Simulation summary

- TlF(001) with a NaRhO2(0001) overlayer: r²SCAN+rVV10 with HSE06 band edges VBO (NaRhO2 relative to TlF) 1.35 eV, CBO (NaRhO2 relative to TlF) 1.10 eV
- CeAcSbO2 (I4mm, No. 107): r2SCAN volume per atom 22.8 Å³ per atom
- Ba2AgZn3 (Fmmm, No. 69): r2SCAN real part of the relative permittivity at 633 nm -12, imaginary permittivity ε″ at 633 nm 9.6
- LaZnAlGaGe (P4mm, No. 99), 2:2 superlattice: r2SCAN electronic density of states near the Fermi level (within about 0.4 eV) 0.414 states/eV per atom
- Pb2NiWO6 (Fm-3m): r²SCAN+U formation energy -1.69 eV/atom
- Fe5Co2 (R-3m, No. 166): r2SCAN number of electrons in occupied 3d states per Fe atom 6.7, centroid of the occupied Fe 3d PDOS (E_F = 0) -2.74 eV, number of electrons in occupied 3d states per Co atom 7.8, centroid of the occupied Co 3d PDOS (E_F = 0) -2.70 eV
- Sr2MnSnCl8 (P2/m, No. 10): HSE06 calculated min. direct gap 4.15 eV, calculated E_g^SOC 4.03 eV
- potassium manganate (K2MnO4) (Pnma, No. 62): r²SCAN+U shifted to the HSE06 gap calculated absorption onset energy minus bandgap 0.12 eV, direct absorption edge (α = 10 μm⁻¹) 3.70 eV, absorption coefficient at 589 nm from direct transitions 1.5 per μm, maximum theoretical PV efficiency for a 0.5-micrometer-thick absorber (direct absorption only) 12.8 %
- HfMn2Al10 (Cmcm, No. 63): r2SCAN mean net atomic charge of Hf from Bader analysis 1.33 e, mean net atomic charge of Al from Bader analysis 0.48 e
- C10H6N4O5Zn (P-1, No. 2): r²SCAN+rVV10 C45 15.7 GPa, C46 1.8 GPa, C56 4.0 GPa
- Cs2MnF5 (P4/mmm, No. 123): r²SCAN+DMFT at 600 K relative DMFT spectral weight of the magnetic ions at the poorer gap edge (taken as 0 for no gap or a gap set by a wide band) 81 %
- SrN6 (Fddd, No. 70): SG4 formation energy -0.22 eV/atom [experiment: formation enthalpy 8.8 kJ/mol (298 K)]
- MnInF4 (P-1): r²SCAN+U electron band mass 0.96 mₑ
- Ni2WCu (P4/mmm, No. 123): LDA (remark: without LO-TO splitting) top zone-centre optical mode 283 cm⁻¹
- K3AmSi2O7 (Cmcm, No. 63): r2SCAN E_coh per atom 5.40 eV/atom, density 4.17 g/cm^3, energy of formation including the spin-orbit interaction -2.789 eV/atom
- BaAg4Se3 (Cmcm, No. 63): r2SCAN zz component of the Ba electric-field-gradient tensor in its principal axis system 3.47 ×10²¹ V/m², barium electric field gradient (EFG) asymmetry parameter 0.78, magnitude of e²qQ/h at the Ba site 19.8 MHz, highest-frequency Ba NQR line 10.9 MHz